Calculated properties

r2SCAN+U gives Fe4Mo3O14 (iron molybdenum oxide) in I-42m a volumetric mass density of 5.24 g/cm³ and a formation energy ΔE_cp relative to the most competing phases of 56 meV atom⁻¹.
r2SCAN meta-GGA gives VHfCN in Pmn21 a volumetric mass density of 9.766 g/cm³, an average nearest-neighbor distance of 1.986 angstrom, a lattice parameter a of 3.020 angstrom, a lattice parameter b of 5.759 angstrom, a unit-cell edge length c of 4.996 angstrom and an avg. NN distance at the V site (6 neighbors) of 2.153 angstrom.